Within r2SCAN+rVV10, silver cadmium tin telluride (Ag2CdSnTe4) (space group I-42m, no. 121) is found to have an E_above_hull of 26 meV atom⁻¹, a crystal binding energy relative to isolated atoms of 2.87 eV atom⁻¹, a ρ of 5.97 g/cm³ and a formation energy E_f calculated with spin–orbit coupling (SOC) of -0.217 eV atom⁻¹.

potassium tantalum niobium oxide (K2TaNbO6) (space group Imm2, no. 44) was studied in optB88-vdW, where its mixing energy relative to KNbO3 and KTaO3 in the Amm2 structure equals 1.988 meV atom⁻¹.

Neutral v_Nb in scandium niobium silicide (ScNb2Si2) (space group P4/mbm, no. 127) (30-atom cell) was studied in rMS-RPBEl, where its density of states N(E) averaged over approximately EF ± 0.4 eV equals 0.586 states/eV per atom.

Sn on Bi's site in Bi4Se3S3 (space group Pmc21) (site 2a at 0 0.09 0, in the growth that favours it most) was studied in r2SCAN+rVV10 with HSE06 band edges (remark: further charges may be stable), where its ΔEf(q = +1) with the Fermi energy at the VBM equals 0.01 eV, its ΔEf(q = 0) with the Fermi energy at the VBM equals 0.71 eV and its ΔEf(q = -1) with the Fermi energy at the VBM equals 1.38 eV.